DFT results

Br2 La2 Sn1 in R3̄m, No. 166 by PET-OMat-S+D3(BJ) (machine-learned potential) => unit-cell volume (hexagonal axes) 524.0 Å³, number of formula units Z 3, volume per atom 34.94 Å³